ytterbium tribromide in C2/m / r2SCAN+rVV10 / energy above hull (E_hull): 0.0 meV/atom / cohesive energy: 3.54 eV atom⁻¹ / ρ: 5.22 g/cm^3 / ΔHf (incl. SOC): -1.886 eV atom⁻¹; vs experimental value: YbBr3 (R-3): formation enthalpy = -775 kJ/mol (298 K); YbBr3 (trigonal, R-3): density = 5.117 g/cm³
NaAuSe2 (sodium gold selenide) in C2/m / vdW-DF (remark: doubtful: it relaxed to a cell whose proportions differ from the given one's by over 8%) / lowest q = 0 optical phonon frequency ν_opt (minus sign if imaginary): 75.49 1/cm